intermetallic PdCuAuIn in #216 was studied in r2SCAN, where its unit cell volume (Z = 4) equals 257.3 Å³. the lead aluminum zirconium oxide PbAl₂ZrO₆ in #155 was studied in r2SCAN, where its unit cell volume (hexagonal axes, Z = 3) equals 313.6 Å³. CsRb₃IrCuC₄ in #156 was studied in PBEsol, where its unit cell volume equals 259.9 Å³ and its number of atoms in the cell equals 10. Within rev-vdW-DF2, CdCl2 in R-3m is found to have a unit cell volume (hexagonal axes) of 225.3 Å³ and a number of atoms in the cell of 9. Within PBE, the zirconium tantalum germanide ZrTaGe₂ in #71 is found to have a unit cell volume of 145.3 Å³ and a number of formula units Z of 2. the silver oxide Ag₄O₃ in #141 was studied in r2SCAN+D3(BJ)-ATM, where its unit cell volume (28 atoms) equals 447.4 Å³ and its volume per atom equals 15.98 Å³. Within MACE-MPA-0 (machine-learned potential), ScVB4 in Pmmm is found to have a unit cell volume of 52.80 Å³, a number of formula units Z of 1 and a volume per atom of 8.800 Å³. Within r2SCAN+D3(BJ), KOsOCl₄ in #12 is found to have a unit cell volume (14 atoms) of 308.3 Å³. Within r2SCAN, intermetallic TiNbCo₂ in #123 is found to have a unit cell volume of 55.96 Å³ and a number of formula units Z of 1. Within LDA, NbRu3 in R-3m is found to have a unit cell volume (hexagonal axes) of 168.2 Å³ and a number of atoms in the cell of 12. Within MACE-MPA-0 (machine-learned potential), Zr2PtNiGe4 in Pm (remark: doubtful: it relaxed to a cell whose proportions differ from the given one's by over 8%) is found to have a unit cell volume of 143.9 Å³, a number of atoms in the cell of 8 and a volume per atom of 17.99 Å³. K₅H₄F in #71 was studied in r2SCAN, where its unit cell volume (Z = 2) equals 432.0 Å³. Within r2SCAN+U, Zn₂Fe(PO₄)₂ in #147 is found to have a unit cell volume of 157.3 Å³, a number of formula units Z of 1 and a volume per atom of 12.10 Å³. intermetallic Zr₅WZn₂ in #139 was studied in r2SCAN+SOC, where its unit cell volume (16 atoms) equals 312.2 Å³. CuCd2AlTe4 in I-42m was studied in r2SCAN, where its unit cell volume equals 498.4 Å³ and its number of formula units Z equals 2. Within PBE, intermetallic MgRu in #221 is found to have a unit cell volume (Z = 1) of 30.70 Å³.